GdZn3N3 (P63/mmc) was studied in r2SCAN meta-GGA, where its ΔEf equals -0.6 eV atom⁻¹.